Simulation summary

mBEEF gives MnCr$_{4}$Ir$_{4}$ [Imm2] (remark: not the ground state) a magnetic moment of 10.95 μB/formula unit.
PBEsol gives RuHfPb$_2$O$_6$ [I4/m] (remark: another spin order may be lower) a magnetic moment of 2.0 μB/formula unit.
r²SCAN gives tetragonal LiAlSe2 [I-42d] a magnetic moment of 0.00 μB/formula unit.
PBEsol gives Li$_{9}$Cu$_{5}$Si$_{5}$ [I$\bar{4}$] a magnetic moment of 0.00 μB/formula unit.
LDA predicts that RuAgF$_{6}$ [P$\bar{3}$1c] (remark: other calculations of this phase find no net moment) has a magnetic moment of 3.00 μB/formula unit.
r²SCAN gives rutile-type RhO$_{2}$ (remark: the magnetic order is undecided) a magnetic moment of 0.71 μB/formula unit.
HSE06 predicts that pyrite-type CdS$_{2}$ has a magnetic moment of 0.00 μB/formula unit.
r²SCAN gives NaNpS$_{2}$ [I4$_{1}$/amd] a magnetic moment of 4.0 μB/formula unit.